a (001)-oriented Mo₁₃C₁₀ surface (space group Imm2) was studied in DFT-PBEsol, where its γ_surf equals 1.62 J m-2.
The (221) surface of Hf2TaGe2 (space group P4/mbm) was studied in DFT-r2SCAN, where its γ_surf equals 2.07 J m-2.
Within DFT-r2SCAN, the (110) surface of FeB2 (space group Pnma) (no spin) is found to have a γ_surf of 2.97 J m-2.
a (010)-oriented Cu₂CdGeSSe₃ surface (space group Cm) (film 8.0 angstroms in thickness) was studied in PET-OMat-S (machine-learned potential), where its γ_surf equals 0.41 J m-2.
a (331)-oriented zinc-blende GaBi surface (space group F-43m) was studied in r2SCAN+rVV10, where its γ_surf equals 0.63 J m-2.
Within DFT-r2SCAN, a (111)-oriented In₂Ti₂O₇ surface (space group C2/m) is found to have a γ_surf of 1.07 J m-2.
Within DFT-r2SCAN, a (001)-oriented Gd₂GeO₅ surface (space group Pnma) (outermost layer O, subsurface Gd) is found to have a γ_surf of 1.49 J m-2.
a (001)-oriented perovskite SrIrO₃ surface (film 5.5 angstroms in thickness) was studied in DFT-r2SCAN, where its γ_surf equals 1.22 J m-2.
Within r2SCAN+rVV10, a (100)-oriented Sr₂GaSbS₅ surface (space group Pnma) is found to have a γ_surf of 0.41 J m-2.
a (31-1)-oriented Ca₂Ge₃O₈ surface (space group C2/m) (outermost layer 2 O, subsurface Ge) was studied in DFT-r2SCAN, where its γ_surf equals 0.82 J m-2.
Within DFT-r2SCAN, a (100)-oriented In₃AsTe₃ surface (space group Cm) is found to have a γ_surf of 0.37 J m-2.
a (11-3)-oriented NiMnIn₂O₆ surface (space group P2₁/c) was studied in DFT-r2SCAN, where its γ_surf equals 1.44 J m-2.
a (132)-oriented RbPbBr₃ surface (space group Cmcm) was studied in r2SCAN+rVV10, where its γ_surf equals 0.27 J m-2.
a (201)-oriented MgZr₄O₉ surface (space group C2/m) was studied in DFT-r2SCAN (remark: may be polar), where its γ_surf equals 1.36 J m-2.
Within DFT-r2SCAN, a (101)-oriented CaCo₃Si₂ surface (space group Imma) is found to have a γ_surf of 1.80 J m-2.
The (0001) surface of Sc6Sn2O (space group P-3m1) (10.2 Å film) was studied in r2SCAN+D3(BJ)-ATM, where its γ_surf equals 1.47 J m-2.